{"compound": "cubic cerium(IV) oxide", "system": "under an applied pressure of 2.5 GPa", "method": "DFT (PBEsol)", "remark": "doubtful", "CBM effective mass [m0]": 3.06}